Simulation summary

Compound & Space group & System & Functional & Remark & Result \\
\hline
Hf1 N4 Zr2 & No. 62 & temperature: 300 & r2SCAN meta-GGA & - & lattice thermal conductivity in its best direction at 300 K by the Boltzmann equation in r2SCAN 9.47 W/(m K); mean lattice thermal conductivity with one isotope of each element at 300 K by the Boltzmann equation in r2SCAN 5.13 W/(m K); share of the heat-carrying phonons' scattering that is by four-phonon collisions at 300 K by the Boltzmann equation in r2SCAN 7.6 %; free path beyond which half of the heat is carried at 300 K by the Boltzmann equation in r2SCAN 11.3 nm; lattice thermal conductivity along a at 300 K by the Boltzmann equation in r2SCAN 2.55 W/(m K); lattice thermal conductivity along b at 300 K by the Boltzmann equation in r2SCAN 9.47 W/(m K) \\
ZnGa2SnN4 & I-4 & - & r2SCAN meta-GGA & - & lattice thermal conductivity in its best direction at 300 K by the Boltzmann equation in r2SCAN 64.10 W/(m K) \\
Mg3 S1 Se2 & No. 9 & - & r2SCAN meta-GGA & - & lattice thermal conductivity in its best direction at 300 K by the Boltzmann equation in r2SCAN 14.16 W/(m K) \\
Au1 Be1 Cu1 Ge1 Te4 & No. 82 & temperature: 300 & r²SCAN+rVV10 & - & lattice thermal conductivity in its best direction at 300 K by the Boltzmann equation in r2SCAN 2.36 W/(m K); mean lattice thermal conductivity with one isotope of each element at 300 K by the Boltzmann equation in r2SCAN 2.13 W/(m K); share of the heat-carrying phonons' scattering that is by four-phonon collisions at 300 K by the Boltzmann equation in r2SCAN 18.9 %; free path beyond which half of the heat is carried at 300 K by the Boltzmann equation in r2SCAN 67.0 nm; lattice thermal conductivity along a at 300 K by the Boltzmann equation in r2SCAN 2.36 W/(m K); lattice thermal conductivity along b at 300 K by the Boltzmann equation in r2SCAN 2.36 W/(m K) \\
As1 Cu1 In2 Te2 & No. 8 & temperature: 300, grain: 20 & r²SCAN+rVV10 & - & lattice thermal conductivity in its best direction at 300 K by the Boltzmann equation in r2SCAN 8.06 W/(m K); mean lattice thermal conductivity with one isotope of each element at 300 K by the Boltzmann equation in r2SCAN 7.30 W/(m K); share of the heat-carrying phonons' scattering that is by four-phonon collisions at 300 K by the Boltzmann equation in r2SCAN 15.4 %; free path beyond which half of the heat is carried at 300 K by the Boltzmann equation in r2SCAN 147.0 nm; lattice thermal conductivity along a at 300 K by the Boltzmann equation in r2SCAN 6.69 W/(m K); lattice thermal conductivity along b at 300 K by the Boltzmann equation in r2SCAN 8.06 W/(m K) \\
Mg1 O3 Zn2 & No. 160 & temperature: 300 & r2SCAN meta-GGA & - & lattice thermal conductivity in its best direction at 300 K by the Boltzmann equation in r2SCAN 37.99 W/(m K); mean lattice thermal conductivity with one isotope of each element at 300 K by the Boltzmann equation in r2SCAN 35.99 W/(m K); share of the heat-carrying phonons' scattering that is by four-phonon collisions at 300 K by the Boltzmann equation in r2SCAN 8.7 %; free path beyond which half of the heat is carried at 300 K by the Boltzmann equation in r2SCAN 73.0 nm; lattice thermal conductivity along a at 300 K by the Boltzmann equation in r2SCAN 37.99 W/(m K); lattice thermal conductivity along b at 300 K by the Boltzmann equation in r2SCAN 37.99 W/(m K) \\
Ca2 O8 Zr3 & No. 12 & - & r2SCAN meta-GGA & - & lattice thermal conductivity in its best direction at 300 K by the Boltzmann equation in r2SCAN 7.73 W/(m K) \\
Al1 Cu1 Te4 Zn2 & No. 121 & - & r2SCAN meta-GGA & - & lattice thermal conductivity in its best direction at 300 K by the Boltzmann equation in r2SCAN 11.29 W/(m K) \\
In2GeS & I-42d & - & r²SCAN+rVV10 & - & lattice thermal conductivity in its best direction at 300 K by the Boltzmann equation in r2SCAN 8.55 W/(m K) \\
orthorhombic GdAlO$_3$ & - & temperature: 300, grain: 20 & r2SCAN meta-GGA & without scattering by spins & lattice thermal conductivity in its best direction at 300 K by the Boltzmann equation in r2SCAN 11.03 W/(m K); mean lattice thermal conductivity with one isotope of each element at 300 K by the Boltzmann equation in r2SCAN 10.00 W/(m K); lattice thermal conductivity along a at 300 K by the Boltzmann equation in r2SCAN 8.69 W/(m K); lattice thermal conductivity along b at 300 K by the Boltzmann equation in r2SCAN 10.02 W/(m K); lattice thermal conductivity along c at 300 K by the Boltzmann equation in r2SCAN 11.03 W/(m K) \\
Ga2 Ru1 & No. 70 & - & r2SCAN meta-GGA & - & lattice thermal conductivity in its best direction at 300 K by the Boltzmann equation in r2SCAN 10.39 W/(m K); rise in the lattice thermal conductivity in r2SCAN at 300 K with one isotope of each element 2.8 % \\